Simulation summary

Crystal  Symmetry  Functional  Remark  Mixing energy relative to SrCaZnN₂ and SrMgZnN₂ in the I4mm structure [meV per atom]
Sr₂CaMgZn₂N₄  Amm2, #38  DFT (r2SCAN)  doubtful: the cell and its end members may not have kept one structure  4.660